{"formula": "KAu3Sn3", "sg": "Pmmn, No. 59", "xc": "r2SCAN meta-GGA", "C_abs/V of a small sphere in water (400–700 nm) [μm²/μm³]": 15, "C_abs/V of a small sphere in water (700–1350 nm) [μm²/μm³]": 4.0}
{"formula": "CuZnSb", "sg": "F-43m, No. 216", "xc": "r2SCAN meta-GGA", "C_abs/V of a small sphere in water (400–700 nm) [μm²/μm³]": 6.6, "C_abs/V of a small sphere in water (700–1350 nm) [μm²/μm³]": 6.7}